First-principles data

Crystal & Space group & Functional & Result \\
\hline
monoclinic ordered CuBSe$_{0.5}$S$_{1.5}$ & C2, no. 5 & r2SCAN meta-GGA & electron polaron coupling constant α 0.172; electron polaron binding energy 11 meV; e⁻ polaron eff. mass 0.46 m₀; Fröhlich polaron coupling constant for holes 0.211; stabilisation energy of the hole polaron 13 meV \\
orthorhombic dizinc stannate & Cmmm, no. 65 & r2SCAN meta-GGA & electron polaron coupling constant α 1.33; electron polaron binding energy 68 meV; e⁻ polaron eff. mass 0.26 m₀; Fröhlich polaron coupling constant for holes 5.78; mean polar LO phonon energy 50 meV \\
tetragonal Ca$_4$BiAsO & I4mm, no. 107 & r2SCAN meta-GGA & electron polaron coupling constant α 0.904; electron polaron binding energy 28 meV; e⁻ polaron eff. mass 0.33 m₀; Fröhlich polaron coupling constant for holes 1.11; stabilisation energy of the hole polaron 35 meV; polaron-renormalised hole mass 0.53 m₀ \\
BiVO4 & C2 & r2SCAN meta-GGA & electron polaron coupling constant α 3.00; electron polaron binding energy 170 meV; e⁻ polaron eff. mass 2.6 m₀; mean polar LO phonon energy 55 meV \\
M′-samarium orthotantalate & - & r2SCAN meta-GGA & electron polaron coupling constant α 2.94; electron polaron binding energy 216 meV; e⁻ polaron eff. mass 3.0 m₀; Fröhlich polaron coupling constant for holes 3.40; stabilisation energy of the hole polaron 251 meV; polaron-renormalised hole mass 4.5 m₀ \\
BaHf(BO3)2 & R-3 & r2SCAN meta-GGA & electron polaron coupling constant α 4.83; electron polaron binding energy 267 meV; Fröhlich polaron coupling constant for holes 7.94; mean polar LO phonon energy 53 meV \\
trigonal Sr$_3$Mg$_2$Cu$_2$P$_4$ & P-3m1, no. 164 & r2SCAN meta-GGA & electron polaron coupling constant α 0.797; electron polaron binding energy 27 meV; e⁻ polaron eff. mass 0.74 m₀; Fröhlich polaron coupling constant for holes 0.650; stabilisation energy of the hole polaron 22 meV; polaron-renormalised hole mass 0.41 m₀ \\
BaCdAsF & P4/nmm & r2SCAN meta-GGA & electron polaron coupling constant α 1.16; electron polaron binding energy 32 meV; e⁻ polaron eff. mass 0.33 m₀; mean polar LO phonon energy 27 meV \\
trigonal YSiTe$_3$ & P-31m, no. 162 & r²SCAN+rVV10 and r²SCAN & electron polaron coupling constant α 0.556; electron polaron binding energy 13 meV; e⁻ polaron eff. mass 0.50 m₀; Fröhlich polaron coupling constant for holes 0.708; stabilisation energy of the hole polaron 17 meV; mean polar LO phonon energy 24 meV \\
monoclinic ZnBeTe$_2$ & Cm, no. 8 & r²SCAN+rVV10 and r²SCAN & electron polaron coupling constant α 0.388; electron polaron binding energy 13 meV; e⁻ polaron eff. mass 0.40 m₀; Fröhlich polaron coupling constant for holes 0.410; stabilisation energy of the hole polaron 14 meV; mean polar LO phonon energy 34 meV \\
trigonal CaMg$_2$AsP & P3m1, no. 156 & r2SCAN meta-GGA & electron polaron coupling constant α 0.936; electron polaron binding energy 35 meV; e⁻ polaron eff. mass 0.52 m₀; Fröhlich polaron coupling constant for holes 0.856; stabilisation energy of the hole polaron 32 meV; polaron-renormalised hole mass 0.50 m₀ \\
orthorhombic dilithium peroxide & Pnma, no. 62 & r2SCAN meta-GGA & electron polaron coupling constant α 4.80; electron polaron binding energy 400 meV; Fröhlich polaron coupling constant for holes 5.05; stabilisation energy of the hole polaron 410 meV; mean polar LO phonon energy 74 meV \\
2H-silver gallate & - & r2SCAN meta-GGA & electron polaron coupling constant α 0.766; electron polaron binding energy 49 meV; e⁻ polaron eff. mass 0.41 m₀; mean polar LO phonon energy 64 meV \\
Mg3InGaO6 & R3m & r2SCAN meta-GGA & electron polaron coupling constant α 1.49; electron polaron binding energy 106 meV; e⁻ polaron eff. mass 0.43 m₀; Fröhlich polaron coupling constant for holes 5.99; mean polar LO phonon energy 70 meV \\
monoclinic WO3 & P21/c & r2SCAN meta-GGA & electron polaron coupling constant α 1.83; electron polaron binding energy 138 meV; Fröhlich polaron coupling constant for holes 4.58; stabilisation energy of the hole polaron 363 meV; mean polar LO phonon energy 75 meV \\
rhombohedral germanium(II) telluride & - & r²SCAN+rVV10 and r²SCAN & electron polaron coupling constant α 0.180; electron polaron binding energy 3.4 meV; e⁻ polaron eff. mass 0.16 m₀; Fröhlich polaron coupling constant for holes 0.163; stabilisation energy of the hole polaron 3.0 meV; polaron-renormalised hole mass 0.16 m₀ \\
monoclinic TeOF$_2$ & P2$_1$, no. 4 & r2SCAN meta-GGA & electron polaron coupling constant α 6.35; Fröhlich polaron coupling constant for holes 7.78; mean polar LO phonon energy 45 meV \\
orthorhombic lanthanum(III) sulfide & Pnma, no. 62 & r²SCAN+rVV10 and r²SCAN & electron polaron coupling constant α 1.24; electron polaron binding energy 45 meV; e⁻ polaron eff. mass 0.61 m₀; mean polar LO phonon energy 36 meV \\
Hf2Pt2GaSb & I-42d & r2SCAN meta-GGA & electron polaron coupling constant α 0.295; electron polaron binding energy 6.7 meV; e⁻ polaron eff. mass 0.85 m₀; Fröhlich polaron coupling constant for holes 0.313; stabilisation energy of the hole polaron 7.1 meV \\
cubic In$_2$Sn$_2$O$_7$ & Fd-3m, no. 227 & r2SCAN meta-GGA & electron polaron coupling constant α 1.37; electron polaron binding energy 68 meV; e⁻ polaron eff. mass 0.24 m₀; Fröhlich polaron coupling constant for holes 3.74; stabilisation energy of the hole polaron 193 meV; polaron-renormalised hole mass 3.8 m₀ \\
rhombohedral zinc monoxide & R3m, no. 160 & r2SCAN meta-GGA & electron polaron coupling constant α 0.722; electron polaron binding energy 51 meV; e⁻ polaron eff. mass 0.22 m₀; Fröhlich polaron coupling constant for holes 2.03; stabilisation energy of the hole polaron 145 meV \\
I2O5 & P21/c & r2SCAN meta-GGA & electron polaron coupling constant α 3.04; electron polaron binding energy 151 meV; e⁻ polaron eff. mass 1.7 m₀; mean polar LO phonon energy 48 meV \\
α-tin(II) selenide & - & r²SCAN+rVV10 and r²SCAN & electron polaron coupling constant α 0.409; electron polaron binding energy 9.0 meV; e⁻ polaron eff. mass 0.24 m₀; mean polar LO phonon energy 22 meV \\
cubic BaSrAuSb & F-43m, no. 216 & r²SCAN+rVV10 and r²SCAN & electron polaron coupling constant α 0.349; electron polaron binding energy 5.6 meV; e⁻ polaron eff. mass 0.19 m₀; Fröhlich polaron coupling constant for holes 0.405; stabilisation energy of the hole polaron 6.5 meV \\